Simulation summary

1L-SnS₂/1L-WSi₂N₄ was studied in HSE06 with r²SCAN's spin-orbit shift, where its calculated lower sheet's gap equals 2.73 eV and its calculated upper sheet's gap equals 2.46 eV.
Within HSE06 with r²SCAN's spin-orbit shift, 1L-HgI₂/1L-GaSe is found to have a calculated lower sheet's gap of 2.983 eV and a calculated upper sheet's gap of 2.560 eV.
Within HSE06 with r²SCAN's spin-orbit shift, 1L-Bi₂Te₃/1L-GaSe is found to have a calculated lower sheet's gap of 2.98 eV.
Within HSE06 with r²SCAN's spin-orbit shift, 1L-ZrSSe/1L-WSi₂N₄ is found to have a calculated lower sheet's gap of 2.73 eV and a calculated upper sheet's gap of 1.38 eV.
Within HSE06 with r²SCAN's spin-orbit shift, 1L-SnSe₂/1L-ZrS₂ is found to have a calculated lower sheet's gap of 1.98 eV and a calculated upper sheet's gap of 1.45 eV.
1L-ZrNI/1L-GeH was studied in HSE06 with r²SCAN's spin-orbit shift, where its calculated lower sheet's gap equals 1.95 eV and its calculated upper sheet's gap equals 1.17 eV.
Within HSE06 with r²SCAN's spin-orbit shift, 1L-InOCl/1L-PdSe₂ is found to have a calculated lower sheet's gap of 2.25 eV and a calculated upper sheet's gap of 4.25 eV.
Within HSE06 with r²SCAN's spin-orbit shift, 1L-WS₂/1L-MoTeSe is found to have a calculated lower sheet's gap of 1.59 eV and a calculated upper sheet's gap of 2.04 eV.
1L-MoSSe/1L-GeS was studied in HSE06 with r²SCAN's spin-orbit shift, where its calculated lower sheet's gap equals 2.38 eV and its calculated upper sheet's gap equals 1.94 eV.
1L-ZrSSe/1L-HfNI was studied in HSE06 with r²SCAN's spin-orbit shift, where its calculated lower sheet's gap equals 1.37 eV and its calculated upper sheet's gap equals 1.38 eV.
Within HSE06 with r²SCAN's spin-orbit shift, 1L-PtSTe/1L-ZrSeS (remark: unreliable, as it has next to no gap) is found to have a calculated lower sheet's gap of 1.38 eV and a calculated upper sheet's gap of 1.23 eV.
1L-MoTeSe/1L-WSeTe was studied in HSE06 with r²SCAN's spin-orbit shift, where its calculated lower sheet's gap equals 1.493 eV and its calculated upper sheet's gap equals 1.592 eV.